DFT results

compound & space group & functional & isotropic shear modulus μ (Hill approximation) [GPa] & polycrystalline Young's modulus (Hill) [GPa] & c11 [GPa] & c12 [GPa] & c13 [GPa] \\
\hline
Pb3Sb2S4Te2 & No. 166 & rVV10 & 23.92 & 60.44 & 84.43 & 24.79 & 29.20 \\